DFT results

crystal & space group & case & theory & remark & result \\
\hline
TiY$_3$Rb$_3$S$_8$ & R-3m & - & r2SCAN+rVV10 & - & volume per atom 27.3 Å3/atom \\
Pd$_5$Te$_2$ & C2/m & - & r²SCAN & - & formation energy -0.27 eV per atom \\
Ni$_{14}$VNb & P4/mmm & - & r²SCAN & - & Fermi-level density of states 0.86 per eV per atom \\
Ru$_{0.15}$Mo$_{0.85}$S$_2$ & R3m & random alloy & HSE06 & - & calculated VBM–CBM gap 0.70 eV \\
rhombohedral YbHf2N2 & R-3m & - & r²SCAN & - & crystallographic density D$_x$ 12.34 g/cc; atomisation energy per atom 6.42 eV per atom; electronic density of states at the Fermi level N(E$_F$) 0.378 per eV per atom \\
Sn$_2$In$_{15}$Ba$_2$ & R-3m & - & r²SCAN & - & plasma frequency 3.97 eV; √⟨v_F²⟩ 6.75 ×10⁵ m/s; bulk resistivity × electron mean free path 22.5 ×10⁻¹⁶ Ω m²; lowest plasma frequency ω$_p$ 3.94 eV; largest intraband plasma frequency 4.04 eV; resistivity × MFP along the best axis 22.3 ×10⁻¹⁶ Ω m² \\
NbTaGeSi$_3$ & P4mm & - & r²SCAN & - & volume per atom 15.0 Å3/atom \\
LiAgPbBr4 & Imma & - & r2SCAN+rVV10 & - & calculated VBM–CBM gap 3.19 eV \\
CdO & Fm-3m & +1.6% biaxial strain in the (001) plane, other dimensions held & LAK & - & E(ε) − E(0) 5.670 meV atom⁻¹; ⟨σ$_∥$⟩ (tension positive) 4.375 GPa \\
CuAlTe2 & I-42d & - & r2SCAN's bands fitted to HSE06's (with spin-orbit coupling) & - & HSE06+SOC band gap of the bands used 2.07 eV \\
CoCrV$_6$ & Pm-3 & - & r²SCAN & - & absorptive part of the interband relative permittivity at 3 eV 18; absorptive part of the interband relative permittivity at 5 eV 11 \\
La4SnAs2S & P2/m & - & r2SCAN+rVV10 & - & V$_{zz}$ at the Sn nucleus 6.12 ×10²¹ V/m²; EFG asymmetry parameter η at the Sn site 0.24; V$_{zz}$ at the S nucleus -1.19 ×10²¹ V/m²; EFG asymmetry parameter η at the S site 0.01; S quadrupolar coupling magnitude 2.00 MHz; maximum sulfur nuclear quadrupole resonance (NQR) frequency 1.00 MHz \\
NiCrO$_4$·H$_2$O & C2/c & - & r2SCAN+U & - & electron effective mass 3.90 m₀ \\
alpha-VSr$_2$O$_4$(1 0 0) surface & - & slab thickness = 7.6 Å & vdW-DF & - & work function Φ 2.03 eV \\
film of crystalline WZrN$_2$ on a-Al$_2$O$_3$, interfacial oxygen 2 nm⁻² & - & - & r2SCAN with HSE06 band edges & a learned potential made the glass; doubtful & Schottky barrier height for holes 3.285 eV \\
FeLiCl$_4$ & Cmmm & - & r²SCAN & doubtful: it relaxed to a cell whose proportions differ from the given one's by over 8% & net spin moment 0.00 Bohr magnetons per atom \\
hcp Ru & P63/mmc & at 600 K & r²SCAN & - & phonon frequency below which 50% of the heat is carried 164 cm^-1; phonon frequency below which 90% of the heat is carried 217 cm^-1 \\
Sc2MgRh4In & R-3m & - & r²SCAN & - & wavelength of the reflectance dip 390 nm; reflectivity at the bottom of the spectral dip 35 % \\
Mo$_9$Se$_{11}$ & P6$_3$/m & T/K = 300 & r²SCAN & - & phonon frequency below which 50% of the heat is carried 26 cm^-1; phonon frequency below which 90% of the heat is carried 47 cm^-1 \\
TiZrPb$_2$O$_6$(1 1 0) surface & I4mm & ZrTiO$_4$-terminated, with Pb$_2$O$_2$ beneath, from the bulk band edges & HSE06 & - & surface electron affinity χ 2.18 eV \\
CoTl on amorphous ZrO2 & - & - & r²SCAN & a learned potential made the glass & work function Φ of the detached electrode 3.691 eV; unrelaxed work of separation 0.291 J/m2 \\
SnAg$_4$Au & Amm2 & - & PBEsol & - & volume per atom 17.8 Å3/atom \\
crystalline HfWN2 on amorphous HfO2 & - & - & r²SCAN & a learned potential made the glass & work function Φ of the detached electrode 4.389 eV; unrelaxed work of separation 1.486 J/m2 \\
A-site-ordered perovskite Cr$_4$Cu$_3$LaO$_{12}$ & - & - & r2SCAN+U & - & mean Bader atomic volume of lanthanum 15.4 Å³; mean Bader atomic volume of copper 8.9 Å³; mean Bader atomic volume of chromium 7.2 Å³; mean Bader atomic volume of oxygen 10.4 Å³ \\
SrBa$_3$As$_2$N & Immm & - & r2SCAN+rVV10 & - & elastic constant C$_{44}$ 20.4 GPa; elastic constant C$_{55}$ 18.2 GPa; elastic constant C$_{66}$ 28.1 GPa \\
Zn$_2$Hg$_2$CdSe$_5$ & I-4m2 & -1% equibiaxial strain in (001) & r²SCAN & - & (001) out-of-plane strain 1.323 % \\
FrCm(SO4)2 & P-3 & - & r²SCAN & - & m$_h$* (ab plane) 7.6 m₀ \\
Ti$_2$La$_2$SiO$_9$(1 0 0) surface & C2/m & O-terminated, with La beneath & r²SCAN & - & surface formation energy 1.15 J/m2 \\
C$_8$H$_{28}$Cl$_8$N$_4$O$_2$Sn & P-1 & - & r2SCAN+rVV10 & - & number of 5p electrons per tin atom in filled states 1.1; normalized first moment of the occupied Sn 5p projected density of states about the VBM -2.87 eV; number of 2p electrons per carbon atom in filled states 2.9; normalized first moment of the occupied C 2p projected density of states about the VBM -5.04 eV; number of 2p electrons per oxygen atom in filled states 5.0; normalized first moment of the occupied O 2p projected density of states about the VBM -3.23 eV \\
Ti3Ta3Pt2 & R32 & - & r²SCAN & - & L* 86; CIELAB a* -4; b* value 4; C* 6 \\
Mn$_2$Sr$_3$O$_7$(0 0 1) surface & I4/mmm & O-terminated, with Sr beneath & r2SCAN+U & - & mean of the two principal surface stresses (tension positive) 1.3 N/m \\
AlH$_2$P$_3$O$_{10}$·2H$_2$O(1 0 0) surface & P2/c & H-terminated, with a half layer of O, H, H, a half layer of O and P beneath & r2SCAN+rVV10 & - & vertical relaxation of surface hydrogen (negative towards the centre of the slab) -0.75 Å \\